Calculated properties

We ran PET-MAD-S 1.6 (machine-learned potential) on Nb2WAl [P4/mmm] and found that its unit cell volume is 67.48 Å³, its number of atoms in the cell is 4 and its volume per atom is 16.87 Å³. When Cr$_2$WO$_6$ [P$\bar{3}$1m] is calculated with r2SCAN meta-GGA, the unit cell volume (Z = 1) is 89.37 Å³. When Ti$_3$Sn [Pm$\bar{3}$n] is calculated with DFT-LDA, the unit cell volume is 134.1 Å³ and the number of atoms in the cell is 8. We ran r2SCAN meta-GGA on Ti$_2$MoC$_3$ [Immm] and found that its unit cell volume (12 atoms) is 121.4 Å³ and its volume per atom is 10.12 Å³. When tetragonal Zn$_3$P$_2$ is calculated with BEEF-vdW, the unit cell volume (40 atoms) is 768.8 Å³. When HfZrSe$_4$ [I$\bar{4}$m2] is calculated with DFT (PBEsol), the unit cell volume is 303.1 Å³ and the number of atoms in the cell is 12. When Cu$_4$Rh$_2$TiAl$_5$ [I4/mmm] is calculated with MACE-MPA-0 (machine-learned potential), the unit cell volume is 322.2 Å³, the number of formula units Z is 2 and the volume per atom is 13.42 Å³. When Ca$_2$Sn$_3$O$_8$ [C2/m] is calculated with HSE06 hybrid DFT, the unit cell volume is 359.8 Å³ and the number of formula units Z is 2. When wurtzite CdS [P63mc] is calculated with PET-OMat-S (machine-learned potential), the unit cell volume is 104.7 Å³ and the number of atoms in the cell is 4. We ran r2SCAN meta-GGA on MgSn$_2$As$_2$ [C2/m] and found that its unit cell volume (Z = 2) is 241.3 Å³. We ran HSEsol on Ca$_2$MgAg$_4$Ga$_3$ [P$\bar{4}$m2] and found that its unit cell volume is 208.8 Å³ and its number of formula units Z is 1. When Rb$_3$H$_2$(OH) [P2/m] is calculated with r²SCAN+rVV10, the unit cell volume is 298.1 Å³ and the number of formula units Z is 2. We ran r2SCAN meta-GGA on MnFe$_5$CoGe [Pm] and found that its unit cell volume (Z = 2) is 191.3 Å³. When L12 Ni$_3$Fe [Pm$\bar{3}$m] is calculated with PET-OMat-S (machine-learned potential), the unit cell volume (Z = 1) is 44.03 Å³ and the volume per atom is 11.01 Å³. When Cs2Au3 [Immm] is calculated with r²SCAN+rVV10, the unit cell volume is 306.2 Å³, the number of atoms in the cell is 10 and the volume per atom is 30.62 Å³. We ran r2SCAN meta-GGA on Ba$_3$CaTe$_2$Se$_2$ [Cmmm] and found that its unit cell volume is 607.6 Å³, its number of formula units Z is 2 and its volume per atom is 37.97 Å³.